DFT results

r²SCAN+rVV10 run on Cs2PtC2 (11-20) deposited on In2O3 (100) finished: shortest distance across = 2.40 Å
r²SCAN+rVV10 run on Ni2Si (101) deposited on GeS (100) finished: shortest distance across = 2.25 Å, interface dipole = 0.74 eV
r²SCAN+rVV10 run on Pm-3m AuZn(100) on R-3c AlF3(01-12) finished: shortest distance across = 2.04 Å, interface dipole = -1.45 eV
r²SCAN+rVV10 run on C2/m Ta2Te3(20-1) on P4/nmm BiOF(001) finished: shortest distance across = 3.08 Å, interface dipole = -0.0528 eV
r²SCAN+rVV10 run on Ba3SnO (110) deposited on PdS (110) finished: shortest distance across = 2.55 Å, interface dipole = -3.94 eV
r²SCAN+rVV10 run on LiTl (100) deposited on CdGeAs2 (110) finished: shortest distance across = 2.50 Å, interface dipole = -1.90 eV
r²SCAN+rVV10 run on Nb3Ge (111) deposited on cubic ZrO2 (111) finished: shortest distance across = 2.09 Å, interface dipole = -0.141 eV
r²SCAN+rVV10 run on ZrC (100) deposited on La2SiO5 (10-1) finished: shortest distance across = 2.17 Å, interface dipole = 0.739 eV
r²SCAN+rVV10 run on Pm-3m Cu3Au(100) on Cmce Ba2PdF6(100) finished: shortest distance across = 1.97 Å
r²SCAN+rVV10 run on trigonal SiO2 (10-10) deposited on cubic ZrO2 (110) finished: shortest distance across = 1.62 Å
r²SCAN+rVV10 run on TbAs (100) deposited on AlF3 (11-20) finished: shortest distance across = 2.20 Å, interface dipole = -2.18 eV
r²SCAN+rVV10 run on Fe3O4 (100) deposited on NaYS2 (10-14) finished: shortest distance across = 2.20 Å, interface dipole = -0.35 eV
r²SCAN+rVV10 run on ZrSi2 (010) deposited on Rb2TeCl6 (100) finished: shortest distance across = 2.67 Å
r²SCAN+rVV10 run on Cu3VSe4 (110) deposited on Ba3V2O8 (01-12) finished: shortest distance across = 1.84 Å
r²SCAN+rVV10 run on Fm-3m Al(100) on P-42m AgIn5Se8(001) finished: shortest distance across = 2.59 Å, interface dipole = -0.44 eV
r²SCAN+rVV10 run on Nb3Te (111) deposited on tetragonal PbTiO3 (100) finished: shortest distance across = 2.06 Å, interface dipole = 0.0129 eV
r²SCAN+rVV10 run on Fm-3m Ag(110) on F-43m ZnSe(110) finished: shortest distance across = 2.60 Å, interface dipole = -0.62 eV
r²SCAN+rVV10 run on Fd-3m C(110) on Fm-3m ZrO2(110), fit 2 finished: shortest distance across = 1.47 Å
r²SCAN+rVV10 run on Nb2AlC (10-10) deposited on SrTe (100) finished: shortest distance across = 2.82 Å, interface dipole = 0.953 eV
r²SCAN+rVV10 run on P63/mmc Ti2AlN(0001) on C2/c LiTa3O8(110) finished: shortest distance across = 1.90 Å, interface dipole = -0.60 eV
r²SCAN+rVV10 run on P63/mmc PtSn(10-11) on P4mm PbTiO3(100) finished: shortest distance across = 2.16 Å, interface dipole = 0.890 eV
r²SCAN+rVV10 run on NiAl (110) deposited on CaZrO3 (001) finished: shortest distance across = 1.81 Å, interface dipole = 1.65 eV
r²SCAN+rVV10 run on Nb5Si3 (110) deposited on AlAsO4 (10-12), coincidence cell 2 finished: shortest distance across = 1.98 Å
r²SCAN+rVV10 run on Cr2AlC (0001) deposited on SrIn2O4 (001) finished: shortest distance across = 1.92 Å, interface dipole = 1.44 eV
r²SCAN+rVV10 run on Au (100) deposited on K2PtS2 (011), coincidence cell 2 finished: shortest distance across = 2.61 Å, interface dipole = 2.68 eV
r²SCAN+rVV10 run on Fe3Si (110) deposited on AgInS2 (110) finished: shortest distance across = 2.26 Å, interface dipole = 0.0731 eV
r²SCAN+rVV10 run on NbRu (111) deposited on LaAsTe (001) finished: shortest distance across = 2.72 Å, interface dipole = 0.73 eV
r²SCAN+rVV10 run on NbPd3 (112) deposited on KO (111) finished: shortest distance across = 3.05 Å, interface dipole = 2.88 eV
r²SCAN+rVV10 run on Mo (100) deposited on NaCl (100) finished: shortest distance across = 2.76 Å, interface dipole = 2.15 eV
r²SCAN+rVV10 run on NbAs (001) deposited on InGaAs2 (100) [zincblende (110)] finished: shortest distance across = 2.64 Å
r²SCAN+rVV10 run on P-6m2 MoP(10-10) on P6322 CaTa4O11(10-12) finished: shortest distance across = 1.63 Å, interface dipole = 0.83 eV
r²SCAN+rVV10 run on Fm-3m Pt(111) on F-43m CdS(111)B, fit 2 finished: shortest distance across = 2.39 Å, interface dipole = 0.505 eV